Compound	Space group	Case	Functional	Result
TlCuUS4	P21/m	-	DFT (r2SCAN)	net magnetization 0.20 μ_B/atom
film of Al (111) [Fm-3m] on ScPt$_{3}$ (111) [Pm-3m]	-	-	r2SCAN+rVV10	work of interfacial separation 4.30 J/m^2; shortest film–substrate distance 2.56 Å; work function difference (film minus the substrate) -0.820 eV
Ag$_{4}$PdF$_{5}$	I4/m	-	DFT (r2SCAN)	mean Bader basin volume V$_{Bader}$ of Ag 17.9 Å^3; mean Bader basin volume V$_{Bader}$ of Pd 13.8 Å^3; mean Bader basin volume V$_{Bader}$ of F 12.3 Å^3
nickel pyrovanadate	C2/m	-	r2SCAN+U shifted to the HSE06 gap	refractive index at 589 nm for light polarized at 27° to a 2.33; refractive index at 589 nm for light polarized along b 2.43; n(589 nm) at 15° from c 2.43
Mg$_{3}$Cu$_{2}$Al	Fd-3m	-	DFT (r2SCAN)	interband imaginary permittivity ε″ at 3 eV 9.3; interband imaginary permittivity ε″ at 5 eV 3.0
tetragonal silicon disulfide	I-42d	+0.8% biaxial strain parallel to (110)	DFT (r2SCAN)	lowest optical-branch frequency at the BZ center (negative for an imaginary mode) 122.0 cm^-1; κ$_{l}$,avg (300 K) 14.69 W/m·K; basal-plane (⊥ c) lattice thermal conductivity at T = 300 K 13.11 W/m·K; lattice thermal conductivity parallel to c (300 K) 17.86 W/m·K; average lattice thermal conductivity of the isotopically pure crystal at 300 K 14.96 W/m·K
Sc$_{2}$WO$_{6}$(001) surface	P4$_{2}$/mnm	Sc-terminated, with 2 O beneath, from the bulk band edges	DFT (r2SCAN)	VBM depth below vacuum 4.75 eV
InS (010) [Pnnm]/MoSe$_{2}$ (0001) [P6$_{3}$/mmc] interface	-	-	r2SCAN+rVV10 with HSE06 band edges	valence band offset E$_{v}$(film) − E$_{v}$(substrate) -1.32 eV; conduction band offset E$_{c}$(film) − E$_{c}$(substrate) -0.830 eV
SnTiSiGeO$_{7}$	P1	-	hybrid DFT (HSE06)	mean atomic volume 12.2 A^3/atom
Y$_{2}$O$_{3}$ (110) [Ia-3]/SrAs (10-10) [P-62m] interface	-	-	r2SCAN+rVV10 with HSE06 band edges	valence band offset E$_{v}$(film) − E$_{v}$(substrate) -3.69 eV; conduction band offset E$_{c}$(film) − E$_{c}$(substrate) 1.42 eV
ZrAg2In	F-43m	-	DFT (r2SCAN)	density of electronic states g(E) within roughly 0.2 eV on either side of the Fermi level 0.468 states/eV per atom; mean carrier speed at the Fermi energy 4.807 10⁵ m/s; Drude ħω_p (rms average over x, y and z) 4.340 eV; ρ$_{0λ}$ averaged over transport directions 14.61 10⁻¹⁶ Ω m²
rubidium tetrafluoroferrate(III)	P4/mmm	-	r2SCAN+U shifted to the HSE06 gap	long-wavelength index of refraction 1.50; high-frequency dielectric constant 2.25; real refractive index (589 nm) 1.52; optical birefringence (λ → ∞) 0.022; birefringence (λ = 589 nm) 0.025; Abbe no. 43
UBr₂Cl₂	C2/m	-	r2SCAN+rVV10	net magnetization 0.00 μ_B/atom
Hf$_{2}$Zr$_{2}$Se$_{7}$Te	Cm	3 GPa	rVV10	density of electronic states g(E) within roughly 0.4 eV on either side of the Fermi level 0.189 states/eV per atom
SnN$_{2}$Se$_{2}$	C2/m	-	r2SCAN+rVV10 and r2SCAN	frequency ω of the strongest infrared-active mode 150 cm^-1; I$_{IR}$ of the strongest band 348 km/mol; total infrared absorption intensity 708 km/mol; maximum polar LO phonon wavenumber 263 cm^-1
K3EuF7	Cm	-	DFT (r2SCAN)	magnetization 0.28 T